First-principles data

Compound	Space group	System	Method	Result	experimental value
bcc tantalum metal(110)	-	13.9 Å film	RPBE	WF 4.80 eV	work function = 4.8 eV (single crystal, (110) face, linear temperature fit extrapolated to 0 K, thermionic emission)
PdNa2P	P6_3/mmc, No. 194	-	r2SCAN meta-GGA	density 3.89 g/cc; cohesion energy 2.85 eV per atom; DOS(EF) 0.30 per eV per atom	-
lanthanum tantalum oxynitride	I2_12_12_1, No. 24	-	r2SCAN meta-GGA	ΔHf -2.23 eV per atom	-
W2Cr2Sr4O11	I4/mmm, No. 139	-	r2SCAN meta-GGA	density 6.83 g/cc; cohesion energy 5.90 eV per atom; DOS(EF) 0.20 per eV per atom	-
AlGaO3	R3m, No. 160	-0.5% biaxial strain in the (0001) plane	PBE+D3(BJ)	lattice strain Δd/d0 of the (0001) planes 1.101 %	-
CuGe2ICl2	P-3m1, No. 164	-	r2SCAN+D4	density 4.05 g/cc; formation energy with respect to competing phases 51 meV/atom	-
InScN2	P-4m2	-	DFT-LDA	lowest zone-center optical phonon frequency (negative if imaginary) 161.1 cm⁻¹; average ε∞ 6.797; static refractive index n(0) averaged over directions 2.607	-
ordered Ge0.25Si0.75	Cm, No. 8	-	AM05	calculated smallest direct gap 0.677 eV	-